First-principles data

K₄AgU₃S₈ (space group R3̄m, rhombohedral); r²SCAN+rVV10; minimum U–S interatomic distance 2.74 angstrom; minimum Ag–S interatomic distance 2.85 angstrom; minimum K–S interatomic distance 3.11 angstrom
ordered ZrFeCoGa₀.₅Al₀.₅ (space group P4̄m2, tetragonal); r²SCAN+SOC; Fe orbital magnetic moment (spin quantization axis along c) 0.053 μ_B; Co orbital magnetic moment (spin quantization axis along c) 0.047 μ_B; mL(Co) with spins along the a direction 0.043 μ_B
PbNi(SeO₄)₂ (space group R3̄, rhombohedral); r²SCAN+U; Ni spin moment magnitude (with SOC) 1.73 μ_B; total spin moment (SOC included) 2.00 μB per formula unit
Cs₂RbAsO₄ (space group Imm2, orthorhombic); r2SCAN; theoretical minimum direct energy gap 3.79 eV
SbPS (space group P4/nmm, tetragonal), on the lattice of SbPSe; LDA (VWN); electronic DOS in a window of about ±0.2 eV centered on the Fermi energy 0.389 states/eV per atom
InNb(PO₄)₂ (space group C2/m, monoclinic); r²SCAN+SOC; spin splitting ΔEVB 0.00 meV; spin-splitting parameter α of the valence band 0.00 eV Å; conduction-band spin splitting 0.00 meV; CB spin-splitting coefficient α 0.00 eV Å
Fe₄NiIrSi₂ (space group P4̄m2, tetragonal); r2SCAN; bulk modulus B 226 GPa
FrCsPtH2 (space group Cmcm); PBEsol; ε∞ (isotropic average) 5.467; static refractive index n(0) averaged over directions 2.338
K2Sb4O11 (space group C2/m), at 300 K; r2SCAN; Λ_median of heat-carrying phonons 1.6 nm; median group velocity vg of the heat carriers 1.4 km s⁻¹; thermal-conductivity-weighted median phonon lifetime 1.3 ps
VNi₂Ru (space group I4̄m2, tetragonal); r2SCAN; reflectance at 450 nm 69 %; reflectance at 550 nm 67 %; reflectance at 633 nm 64 %; reflectance at 650 nm 64 %
CaAg₄Cl₆ (space group Cm, monoclinic); r²SCAN+rVV10; cell volume per atom 22.8 Å³/atom
layered double perovskite Cs₄CdSb₂Cl₁₂; HSE06; theoretical E_gap with SO coupling 3.20 eV
Mn₂Fe₄Al₂C (space group P4/mmm, tetragonal); r2SCAN; Mn magnetic moment 2.78 μ_B; Al magnetic moment -0.15 μ_B; C magnetic moment -0.23 μ_B
GdDySe₂I₂ (space group Pmm2, orthorhombic); r²SCAN+rVV10 shifted to the HSE06 gap (remark: 4f levels left out); direct absorption edge (α = 1 μm⁻¹) 3.27 eV; theoretical excess of the optical onset over the energy gap 0.22 eV; direct absorption edge (α = 10 μm⁻¹) 3.52 eV; linear absorption coefficient (direct transitions, 589 nm) 0.00 per μm; ideal solar conversion efficiency of a 0.5 micron thick PV cell without phonon-assisted absorption 2.4 %
CoSeCl (space group P3m1, trigonal); r²SCAN+rVV10; electron effective mass for density of states calculations 4.8 m_e; effective DOS Nc (T = 300 K) 2.7e+20 per cm³; energy difference between the first and second conduction bands 0.25 eV; hole effective mass 3.2 m_e; density of states effective mass of holes 12 m_e; Nv at 300 K 1.1e+21 per cm³
Zr₆PtSb₂ (space group P6̄2m, hexagonal); r2SCAN; mean ε2 over 800–2500 nm (interband only, no Drude term) 34